Calculated properties

With r2SCAN meta-GGA, we obtain for AgBiO2 [R-3m, no. 166] a conventional cell volume (hexagonal axes) of 220.5 Å³ and a number of atoms in the cell of 12. With DFT-LDA, we obtain for YCuOSe [P4/nmm, no. 129] a unit cell volume (Z = 2) of 122.6 Å³. With PET-MAD-S 1.6 (machine-learned potential), we obtain for wurtz-stannite Ag2CdGeS4 a conventional cell volume of 367.6 Å³ and a number of formula units Z of 2. Calculations on HfPt3S3Se5 [Pm, no. 6] with rev-vdW-DF2 yield a volume of the conventional unit cell of 259.5 Å³ and a number of formula units Z of 1. Calculations on PbHgSe2 [R3m] with PBE+D3(BJ) yield a unit-cell volume (hexagonal axes, 12 atoms) of 384.0 Å³. Calculations on GeZrO3 [Pm-3m, no. 221] with DFT (PBEsol) yield a cell volume of 67.88 Å³ and a number of atoms in the cell of 5. With DFT-LDA, we obtain for B1 RbH a unit cell volume (Z = 4) of 194.3 Å³. Calculations on ThSi [Pnma, no. 62] with DFT (PBE) yield a volume of the unit cell (Z = 4) of 194.2 Å³. Calculations on RuS2 [Pnnm, no. 58] with revPBE yield a unit cell volume (6 atoms) of 95.26 Å³. With r2SCAN meta-GGA, we obtain for Pb3GeSe4 [R-3m, no. 166] a volume of the unit cell (hexagonal axes) of 661.8 Å³ and a number of atoms in the cell of 24. With DFT (PBE), we obtain for Ta2Nb4AsP5 [Cm, no. 8] a cell volume of 389.4 Å³ and a number of atoms in the cell of 24. With r2SCAN meta-GGA, we obtain for Ag4IrNiAl6 [P4mm, no. 99] a cell volume (12 atoms) of 181.4 Å³. Calculations on SnGe2SiO8 [Pmm2] with MACE-MPA-0 (machine-learned potential) yield a unit cell volume (24 atoms) of 240.0 Å³. With HISS, we obtain for CeAgGe [P63mc, no. 186] a volume of the conventional unit cell of 140.5 Å³ and a number of atoms in the cell of 6. With r2SCAN meta-GGA, we obtain for La5CSe4 [I4, no. 79] a unit cell volume of 544.0 Å³ and a number of atoms in the cell of 20. Calculations on MoRh [P4/mmm, no. 123] with DFT-LDA yield a unit-cell volume of 27.99 Å³, a number of formula units Z of 1 and a volume per atom of 13.99 Å³. Calculations on Rh3Zn2Bi [P-3m1, no. 164] with PET-OMAD-S (machine-learned potential) yield a unit cell volume of 89.67 Å³, a number of atoms in the cell of 6 and a volume per atom of 14.94 Å³. With r2SCAN meta-GGA, we obtain for Mg5Hf [P4/mmm, no. 123] a conventional cell volume (6 atoms) of 132.2 Å³. With vdW-DF3-opt2, we obtain for BaSbAs2 [C2/m, no. 12] a volume of the conventional unit cell of 473.2 Å³, a number of formula units Z of 4 and a volume per atom of 29.57 Å³. Calculations on HfSSe [P3m1] with PBE+D3(BJ) yield a volume of the conventional unit cell of 68.58 Å³, a number of atoms in the cell of 3 and a volume per atom of 22.86 Å³. Calculations on TlGaF4 [C2/c, no. 15] with r2SCAN meta-GGA yield a unit cell volume of 347.0 Å³, a number of atoms in the cell of 24 and a volume per atom of 14.46 Å³. With PET-OMat-S (machine-learned potential), we obtain for Mg2Cd6S5Se3 [P3m1] a cell volume V of 427.8 Å³ and a number of formula units Z of 1. With HSEsol, we obtain for CsTlSn2Te6 [P1] a unit cell volume (10 atoms) of 390.5 Å³. Calculations on SrPtBr4 [I-4m2] with r2SCAN+rVV10 yield a unit-cell volume (12 atoms) of 388.1 Å³. With vdW-DF-C09, we obtain for ZrRu2Ge [Fm-3m, no. 225] a unit cell volume of 242.8 Å³ and a number of atoms in the cell of 16. Calculations on HfNb2TaC4 [Pmmm, no. 47] with DFT (PBEsol) yield a volume of the conventional unit cell of 90.09 Å³, a number of atoms in the cell of 8 and a volume per atom of 11.26 Å³. Calculations on Y2ScInN4 [R-3m, no. 166] with MACE-MPA-0 (machine-learned potential) yield a unit cell volume (hexagonal axes) of 323.8 Å³, a number of formula units Z of 3 and a volume per atom of 13.49 Å³. Calculations on CoCuAu8 [Cmmm, no. 65] with PET-OMat-S (machine-learned potential) (remark: not the ground state; doubtful: it relaxed to a cell whose proportions differ from the given one's by over 8%) yield a conventional cell volume of 334.1 Å³ and a number of formula units Z of 2. With DFT (PBE), we obtain for Rb3AlO3 [C2/m, no. 12] a conventional cell volume of 570.4 Å³ and a number of formula units Z of 4. With r2SCAN meta-GGA, we obtain for SrAg6Al4 [P-6m2, no. 187] a cell volume V (11 atoms) of 209.7 Å³ and a volume per atom of 19.06 Å³. Calculations on Rh2CdGa3 [Fmmm] with HSE06 hybrid DFT yield a unit cell volume (Z = 4) of 429.6 Å³. With MACE-MPA-0 (machine-learned potential), we obtain for CuPt-ordered InAs0.5Sb0.5 a unit cell volume (hexagonal axes) of 395.4 Å³ and a number of atoms in the cell of 12.